Computed values

crystal & space group & case & functional & remark & result \\
\hline
tetragonal Ta2Rh2InSb & I-42d & - & HSE06 with spin–orbit coupling & - & undoped conductivity σ along lattice vector a divided by scattering time τ at 600 K 5.3e-05 ×10¹⁸ per Ω m s; undoped conductivity σ along lattice vector a divided by scattering time τ at 900 K 0.0054 ×10¹⁸ per Ω m s; conductivity-to-relaxation-time ratio (undoped, c direction, 600 K) 2.5e-05 ×10¹⁸ per Ω m s; conductivity-to-relaxation-time ratio (undoped, c direction, 900 K) 0.0028 ×10¹⁸ per Ω m s \\
IrPdCuGa & F-43m & - & HSEsol+SOC & - & softest optical mode frequency at q = 0 (negative if unstable) 157.4 cm^-1 \\
orthorhombic BaAgP3O9 & P212121 & F_O center, 4a site, fractional coordinates 0.12, 0.8, 0.89, growth limit where the defect forms most readily & r²SCAN with HSE06 band edges & - & formation energy (charge +1, Fermi level at VBM) -0.67 eV; formation energy (charge 0, Fermi level at VBM) 2.84 eV; formation energy (charge -1, Fermi level at VBM) 4.64 eV \\
Sr2ZnP2 & Cmc21 & Cr on Zn's site & r²SCAN+rVV10 with HSE06 band edges & - & unpaired electron count at charge +2 2; unpaired electron count at charge +1 3; unpaired electron count at charge 0 4; unpaired electron count at charge -1 5 \\
orthorhombic Cs2MnSe2 & Ibam & - & HSE06 & - & calculated minimum direct energy gap 2.43 eV \\
KNaCuSi4O10 & P-1 & - & r²SCAN & - & K/G 1.61; longitudinal sound velocity 5.56 km s⁻¹; speed of sound (transverse waves) 3.24 km s⁻¹; Debye-averaged speed of sound 3.59 km s⁻¹; θD 450 K; κph,min 1.2 W/(m K) \\
orthorhombic LaErO3 & Pnma & - & HSE06 & 4f levels left out & calculated band gap 6.40 eV \\
Ti2GeSi3 & C2221 & Ge 3d5/2 core level & HSE06 & - & core-level binding energy referenced to the Fermi level 28.66 eV \\
Sr2MnRh2 & Immm & - & r²SCAN & - & slope of ln(magnetic moment) vs. ln(volume) 0.25; modulus of hydrostatic compression 62.0 GPa \\
monoclinic Sc6CN2 & C2/m & - & r²SCAN & - & nearest-neighbour Sc–N distance 2.21 Å; nearest-neighbour Sc–C distance 2.25 Å \\
trigonal SrSn2Te3 & P-3m1 & - & r²SCAN+rVV10 & - & density-of-states mass of conduction electrons 0.28 m₀; NC (300 K) 3.8e+18 per cm³; energy offset of the second conduction band from the first 0.24 eV; mh* 0.20 m₀; hole DOS effective mass 0.21 m₀; hole effective density of states (Nv) at room temperature 2.4e+18 per cm³ \\
TlAg3TiTe4 & P-43m & - & r²SCAN+rVV10 & - & EFG Vzz (Tl) 0.00 ×10²¹ V/m²; EFG Vzz (Ag) -2.91 ×10²¹ V/m²; EFG asymmetry parameter η at the Ag site 0.00; EFG Vzz (Ti) 0.00 ×10²¹ V/m²; EFG Vzz (Te) -4.90 ×10²¹ V/m²; EFG asymmetry parameter η at the Te site 0.00 \\
tetragonal Rb2SrV4O12 & P4/nbm & - & r²SCAN & - & number of electrons in occupied 4p states per Rb atom 6.0; DOS-weighted average of E − E_VBM over occupied Rb 4p states -8.39 eV; number of electrons in occupied 3d states per V atom 3.0; DOS-weighted average of E − E_VBM over occupied V 3d states -3.03 eV; number of electrons in occupied 2p states per O atom 4.8; DOS-weighted average of E − E_VBM over occupied O 2p states -2.00 eV \\
tetragonal Sc2NbPt9 & P4/mmm & Lu_Sc center, 1 of 4 replaced & PBEsol & - & cell length a 3.965 Å; cell length c 11.90 Å; average bond length at the dopant site (12 nearest neighbors) 2.837 Å; change in cell volume per atom 0.932 % \\
orthorhombic MgTaB4 & Immm & - & r²SCAN & - & Ta 5d PDOS at EF (states/eV/Ta atom) 0.55; B 2p PDOS at EF (states/eV/B atom) 0.099 \\
BaAg2SnSe4 & I222 & at 300 K & r²SCAN+rVV10 & - & phonon frequency below which 50% of the heat is carried for a grain size of 100 nm 26 cm^-1; phonon frequency below which 90% of the heat is carried for a grain size of 100 nm 90 cm^-1 \\
tetragonal FeRh9Pt2 & P4/mmm & - & r²SCAN & - & nearest-neighbour Fe–Rh distance 2.66 Å; nearest-neighbour Rh–Rh distance 2.66 Å; nearest-neighbour Rh–Pt distance 2.69 Å \\
tetragonal FeIr4Co3 & I4/mmm & - & HSE06 & - & electronic density of states near the Fermi level (within about 0.4 eV) 0.551 states/eV per atom; spin polarization around the Fermi energy 12.73 %; largest on-site spin moment 3.541 μB \\
LiAg2CuBr4 & Pmn21 & - & r²SCAN+rVV10 shifted to the HSE06 gap & - & calculated energy difference ΔE (absorption onset minus band gap) 0.04 eV; direct-transition absorption onset at α = 10 × 10⁴ cm⁻¹ 4.72 eV; direct-transition absorption coefficient α(589 nm) 0.00 per μm; ideal PCE at 0.5 μm absorber thickness (direct transitions only) 7.2 % \\
tetragonal YbGa4 & I4/mmm & - & r²SCAN & - & 400–700 nm absorption cross section per volume of a sphere in water in the small-particle limit 9.3 μm²/μm³; 700–1350 nm absorption cross section per volume of a sphere in water in the small-particle limit 4.3 μm²/μm³ \\
La6Al2O & Fm-3m & - & TM & - & calculated band gap 0.00 eV \\
monoclinic SrTiO3 & P21/m & at a temperature of 600 K & r²SCAN & - & phonon frequency below which 50% of the heat is carried for a grain size of 100 nm 86 cm^-1; phonon frequency below which 90% of the heat is carried for a grain size of 100 nm 578 cm^-1 \\
orthorhombic Sr2MnAs2 & Ibam & at a temperature of 300 K & r²SCAN+rVV10 & - & frequency at which the normalised accumulated lattice thermal conductivity reaches 50% 48 cm^-1; frequency at which the normalised accumulated lattice thermal conductivity reaches 90% 118 cm^-1 \\
monoclinic Ca3Al2As4 & C2/c & n-type carriers & r²SCAN with spin–orbit coupling & - & Seebeck coefficient at room temperature and a carrier concentration of 1e+18 cm⁻³ -523 μV/K; Seebeck coefficient at room temperature and a carrier concentration of 1e+19 cm⁻³ -326 μV/K; Seebeck coefficient at room temperature and a carrier concentration of 1e+20 cm⁻³ -142 μV/K; Seebeck coefficient at room temperature and a carrier concentration of 1e+21 cm⁻³ -74 μV/K \\